{"compound": "Sr4TaP", "space_group": "P21/m", "method": "r²SCAN", "unit cell volume (Z = 8) [Å³]": 1991}
{"compound": "VNbO5", "space_group": "P4/nmm", "method": "rev-vdW-DF2", "unit cell volume (Z = 2) [Å³]": 187.5, "volume per atom [Å³]": 13.40}
{"compound": "CsAu3Si2", "space_group": "Pmmn", "method": "r²SCAN", "unit cell volume [Å³]": 284.4, "number of atoms in the cell": 12}
{"compound": "VSe", "space_group": "Cmcm", "method": "GGA-PBEsol", "unit cell volume [Å³]": 133.8, "number of atoms in the cell": 8}
{"compound": "ordered Mg0.5Zn0.5O", "space_group": "P-4m2", "method": "GGA-PBEsol", "unit cell volume [Å³]": 47.39, "number of atoms in the cell": 4}
{"compound": "Fe2Mo3O8", "space_group": "P63mc", "method": "HSEsol", "unit cell volume [Å³]": 282.1, "number of atoms in the cell": 26}
{"compound": "NaNb24C12O8", "space_group": "P-3m1", "method": "r²SCAN", "unit cell volume [Å³]": 617.4, "number of formula units Z": 1, "volume per atom [Å³]": 13.72}
{"compound": "RbPdAuCl4", "space_group": "P2/c", "method": "r²SCAN", "unit cell volume (Z = 2) [Å³]": 427.7}
{"compound": "cubic CdO2", "method": "HSE", "unit cell volume (12 atoms) [Å³]": 150.4}
{"compound": "TiHfS2Se2", "space_group": "P3m1", "method": "optB86b-vdW", "unit cell volume [Å³]": 131.3, "number of atoms in the cell": 6}
{"compound": "Ca3Cu3Ag", "space_group": "C2/m", "method": "r²SCAN", "unit cell volume (Z = 4) [Å³]": 627.5}
{"compound": "LuScAl2O6", "space_group": "P21/c", "method": "GGA-PBEsol", "unit cell volume (Z = 2) [Å³]": 220.3}